{"formula": "ZnIr2Ge3", "sg": "Pn-3m, cubic", "xc": "r2SCAN, from the optical spectrum", "plasma energy of the free electrons [eV]": 4.84}
{"formula": "Bi2FeAlO6", "sg": "R3", "case": "+2.25% uniaxial strain along [0001]", "xc": "DFT (PBEsol)", "remark": "not the ground state", "net magnetic moment [μB/atom]": 0.5}